{"compound": "wurtzite MgSe", "space_group": "P6₃mc, No. 186", "system": "vanadium-on-Mg substitution, optimal growth conditions for forming the defect", "method": "r2SCAN+rVV10 with HSE06 band edges", "defect formation energy at the valence band maximum (q = +3) [eV]": -0.27, "defect formation energy at the valence band maximum (q = +2) [eV]": -0.71, "defect formation energy at the valence band maximum (q = +1) [eV]": -0.66, "defect formation energy at the valence band maximum (q = 0) [eV]": 1.32, "defect formation energy at the valence band maximum (q = -1) [eV]": 5.21}
{"compound": "AgGeSbO₅", "space_group": "C2/c, No. 15", "system": "vacant Ag site, optimal growth conditions for forming the defect", "method": "r2SCAN with HSE06 band edges", "remark": "further charges may be stable", "defect formation energy at the valence band maximum (q = 0) [eV]": 0.81, "defect formation energy at the valence band maximum (q = -1) [eV]": 1.86}
{"compound": "russellite Bi₂WO₆", "system": "Pb-on-Bi substitution, Wyckoff site 4a, (x, y, z) = (0.02, 0.08, 0), atomic chemical potentials minimizing the defect formation energy", "method": "r2SCAN with HSE06 band edges", "defect formation energy at the valence band maximum (q = 0) [eV]": 1.25, "defect formation energy at the valence band maximum (q = -1) [eV]": 2.25}
{"compound": "BaZr4(PO4)6", "space_group": "R-3", "system": "interstitial Ba, in the growth that favours it most", "method": "r2SCAN with HSE06 band edges", "remark": "further charges may be stable", "defect formation energy at the valence band maximum (q = +2) [eV]": -7.61, "defect formation energy at the valence band maximum (q = +1) [eV]": -2.10}
{"compound": "spinel ZnSc₂S₄", "system": "Li-on-Zn substitution, optimal growth conditions for forming the defect", "method": "r2SCAN with HSE06 band edges", "defect formation energy at the valence band maximum (q = 0) [eV]": 1.15, "defect formation energy at the valence band maximum (q = -1) [eV]": 1.20}
{"compound": "DyNiBi", "space_group": "F-43m, No. 216", "system": "N-on-Bi substitution, optimal growth conditions for forming the defect", "method": "r2SCAN with HSE06 band edges", "defect formation energy at the valence band maximum (q = 0) [eV]": 4.95, "defect formation energy at the valence band maximum (q = -1) [eV]": 5.01, "defect formation energy at the valence band maximum (q = -2) [eV]": 5.26, "defect formation energy at the valence band maximum (q = -3) [eV]": 5.64, "defect formation energy at the valence band maximum (q = -4) [eV]": 6.04}
{"compound": "Sr₂V₂O₇", "space_group": "C2/m, No. 12", "system": "vacant Sr site, optimal growth conditions for forming the defect", "method": "r2SCAN with HSE06 band edges", "defect formation energy at the valence band maximum (q = 0) [eV]": 4.28, "defect formation energy at the valence band maximum (q = -1) [eV]": 5.52, "defect formation energy at the valence band maximum (q = -2) [eV]": 7.13}
{"compound": "reidite (ZrSiO₄)", "system": "O interstitial, optimal growth conditions for forming the defect", "method": "r2SCAN with HSE06 band edges", "defect formation energy at the valence band maximum (q = +2) [eV]": 2.04, "defect formation energy at the valence band maximum (q = +1) [eV]": 2.65, "defect formation energy at the valence band maximum (q = 0) [eV]": 3.85, "defect formation energy at the valence band maximum (q = -1) [eV]": 7.57, "defect formation energy at the valence band maximum (q = -2) [eV]": 10.05}